When KMgCO3F (space group P-6m2) is calculated with r2SCAN, the volume of the conventional unit cell (7 atoms) is 86.80 Å³.
We ran r2SCAN on LaPd5Au2 (space group I4/mmm, no. 139) and found that its conventional cell volume is 278.6 Å³ and its number of formula units Z is 2.
When HfZrTa2Nb2N6 (space group Cm, no. 8) is calculated with MACE-MPA-0 (machine-learned potential), the unit cell volume is 267.5 Å³ and the number of atoms in the cell is 24.
When GeCSi6 (space group Cm, no. 8) is calculated with PET-MAD-S 1.6 (machine-learned potential), the unit cell volume (16 atoms) is 284.6 Å³ and the volume per atom is 17.79 Å³.
When HfZrSiGe (space group Pm) is calculated with PET-MAD-S 1.6 (machine-learned potential), the unit cell volume is 143.1 Å³, the number of formula units Z is 2 and the volume per atom is 17.89 Å³.
When As4P3Cl3 (space group Pc, no. 7) is calculated with PET-OMAD-S+D3(BJ) (machine-learned potential), the volume of the conventional unit cell is 429.7 Å³, the number of formula units Z is 2 and the volume per atom is 21.49 Å³.
When La2FeAlO6 (space group R-3, no. 148) is calculated with CHGNet 0.3.0 (machine-learned potential) (remark: not the ground state), the cell volume (hexagonal axes, Z = 3) is 354.5 Å³ and the volume per atom is 11.82 Å³.
We ran MACE-MPA-0 (machine-learned potential) on Cs2CaCd2Te4 (space group C2/m) and found that its unit cell volume is 721.3 Å³ and its number of formula units Z is 2.
We ran HSE06 on Cd2HgZn3Te6 (space group P3m1) and found that its cell volume is 385.4 Å³, its number of formula units Z is 1 and its volume per atom is 32.12 Å³.
When TiTaMn4 (space group P6_3mc, no. 186) is calculated with r2SCAN, the unit-cell volume is 167.9 Å³ and the number of formula units Z is 2.
When MgB2O4 (space group P2_1, no. 4) is calculated with r2SCAN, the volume of the unit cell (28 atoms) is 223.4 Å³.
When Fe3Ru4Ga (space group Im-3m, no. 229) is calculated with r2SCAN, the volume of the conventional unit cell (Z = 2) is 209.0 Å³.